## NbScSb (Pnma)
r2SCAN results
interband part of Im ε(ω) at a photon energy of 0.5 eV: 28
interband part of Im ε(ω) at a photon energy of 0.75 eV: 32
interband part of Im ε(ω) at a photon energy of 1 eV: 29
interband part of Im ε(ω) at a photon energy of 1.25 eV: 24
interband part of Im ε(ω) at a photon energy of 1.5 eV: 21
interband part of Im ε(ω) at a photon energy of 2 eV: 19